DFT results

Task: estimate the r2SCAN result for ZrNiAl (Pnma).
Answer: reflectance (450 nm) 46 %, reflectance (550 nm) 50 %, reflectance (633 nm) 50 % and reflectance (650 nm) 52 %

Task: estimate the r2SCAN result for orthorhombic AlHf<sub>2</sub>Si<sub>2</sub> (Immm, #71).
Answer: density of states within about 0.2 eV of the Fermi level 0.387 states/eV per atom

Q: What does rev-vdW-DF2 give for monoclinic Rh<sub>2</sub>I<sub>5</sub>Br (Cm, #8) (remark: doubtful)?
A: The hole mass (harmonic mean over directions) is 2.503 m_e.

Q: What does r2SCAN give for monoclinic Zn<sub>11</sub>NiSc (C2/m, #12)?
A: The wavelength (dip in reflectance) is 540 nm and the reflectance (dip in reflectance) is 55 %.

Task: estimate the r2SCAN+rVV10 result for C2/m CuAl(10-1) on Pm-3m KMgF3(100), fit 2.
Answer: shortest distance across 1.86 Å and interface dipole 3.42 eV

Task: estimate the r2SCAN result for monoclinic BaSb<sub>2</sub>B<sub>4</sub>O<sub>12</sub> (C2/c, #15) (at a temperature of 300 K).
Answer: cubic forces at classical thermal displacements percent of harmonic 13, four phonon percent of heat carrying phonons scattering 14 and tunnelling percent of conductivity 13

Q: What does r2SCAN give for orthorhombic MnTi<sub>8</sub>Ge<sub>2</sub> (Immm, #71)?
A: The formation energy is -0.3 eV per atom.

Q: What does r2SCAN+rVV10 with HSE06 band edges give for interstitial selenium (Se<sub>i</sub>) in rhombohedral ZnMg<sub>4</sub>Se<sub>5</sub> (R3m, #160) (in the growth regime where the defect forms most readily) (remark: further charges may be stable)?
A: The formation energy with Fermi level in mid gap is 1.62 eV.

Q: What does r2SCAN+rVV10 give for monoclinic AlLaSe<sub>3</sub> (C2/m, #12)?
A: The volume is 26 Å³ per atom.

Task: estimate the r2SCAN+U result for triclinic Sn<sub>2</sub>NpNaCl<sub>8</sub> (P-1, #2).
Answer: nearest neighbours (Sn–Cl) 2.56 Å, nearest neighbours (Np–Cl) 2.76 Å and nearest neighbours (Na–Cl) 2.84 Å

Task: estimate the r2SCAN result for Pb2GeTa4O13 (P21).
Answer: calculated band gap 2.9 eV

Q: What does BEEF-vdW give for rhombohedral Pb<sub>3</sub>ZnS<sub>3</sub>Se (R3m, #160) (remark: doubtful)?
A: The electron effective mass is 0.33 electron masses.